Al2NiRu4W (R-3m, No. 166) / DFT-HSE06 / cell volume (hexagonal axes): 319.1 Å³ / number of atoms in the cell: 24
antimony selenoiodide (SbSeI) (Pnma, No. 62) / HSE06+D3 / volume of the conventional unit cell (12 atoms): 353.9 Å³
Au4Ti (I4/m, No. 87) / DFT (LDA) / unit cell volume (Z = 2): 161.8 Å³
Ag4Nb (I4/m, No. 87) / DFT-r2SCAN / cell volume (10 atoms): 172.5 Å³
VHfO4 (Pmc21, No. 26) / MACE-MPA-0 (machine-learned potential) / conventional cell volume (12 atoms): 226.6 Å³
Zn3SeTe2 (P3m1, No. 156) / Stillinger-Weber (force field) / unit cell volume (6 atoms): 158.9 Å³ / volume per atom: 26.48 Å³
Ca3Pd2Sn2 (Pbcm) / r²SCANh / cell volume V: 697.5 Å³ / number of atoms in the cell: 28
V2CaSrO7 (C2, No. 5) / DFT-HSE06 / conventional cell volume: 342.3 Å³ / number of atoms in the cell: 22
PdV5 (Cmmm, No. 65) / DFT-PBEsol / conventional cell volume: 157.8 Å³ / number of formula units Z: 2 / volume per atom: 13.15 Å³
Zr2N (P42/mnm, No. 136) / DFT-r2SCAN / unit cell volume (Z = 2): 96.84 Å³
VRuSrO5 (C2/c, No. 15) / DFT-r2SCAN / cell volume: 419.8 Å³ / number of atoms in the cell: 32 / volume per atom: 13.12 Å³
Ti (Im-3m) / DFT-PBE / volume of the conventional unit cell (2 atoms): 34.55 Å³
NiLaSb (P63/mmc, No. 194) / PET-OMat-S (machine-learned potential) / unit-cell volume: 142.9 Å³ / number of formula units Z: 2 / volume per atom: 23.82 Å³
TaYBr7Cl (P1, No. 1) / PBE+D3(BJ) / unit-cell volume: 320.2 Å³ / number of formula units Z: 1 / volume per atom: 32.02 Å³
rutile hafnium oxide / LAK / unit cell volume (Z = 2): 75.71 Å³ / volume per atom: 12.62 Å³
PaGdSr2O6 (Fm-3m, No. 225) / DFT-r2SCAN / cell volume (40 atoms): 676.0 Å³
MoVNb2 (Fm-3m, No. 225) / MACE-MPA-0 (machine-learned potential) / cell volume V (16 atoms): 264.1 Å³
Al2Ge2O7 (C2/m, No. 12) / DFT-r2SCAN / volume of the unit cell (Z = 2): 234.9 Å³
hcp rhenium (P63/mmc, No. 194) / PET-OMat-S (machine-learned potential) / volume of the unit cell: 30.08 Å³ / number of atoms in the cell: 2
Sb2TeS6 (C2/m, No. 12) / r²SCAN+D4 / volume of the unit cell: 429.3 Å³ / number of formula units Z: 2
Ti5C2N3 (Immm, No. 71) / DFT-r2SCAN / cell volume V: 194.7 Å³ / number of atoms in the cell: 20
Ga2RbKTe4 (I422, No. 97) / SevenNet-0 (machine-learned potential) / unit cell volume: 554.4 Å³ / number of formula units Z: 2
Be2SbN3 (Cmc21) / DFT-HSE06 / cell volume: 230.0 Å³ / number of formula units Z: 4
InLa2Ge2 (P4/mbm, No. 127) / DFT-HSE06 / cell volume: 263.1 Å³ / number of atoms in the cell: 10 / volume per atom: 26.31 Å³